{"compound": "L12 InPt₃", "method": "PET-OMat-S (machine-learned potential)", "energy of formation [eV per atom]": -0.37}
{"compound": "MgBaAsF", "space_group": "#129", "method": "an optimally tuned hybrid with spin-orbit coupling", "calculated band gap [eV]": 2.55}
{"compound": "vanadium molybdenum silicide (VMoSi)", "space_group": "#216", "method": "PET-OMat-S (machine-learned potential)", "lowest optical phonon at the zone centre (negative if imaginary) [cm⁻¹]": 160.7}
{"compound": "ZrHfS₂Se₂", "space_group": "#8", "system": "nanosheet, number of layers: 2", "method": "MACE-MPA-0+D3(BJ) (machine-learned potential)", "cleavage energy [J/m²]": 0.44}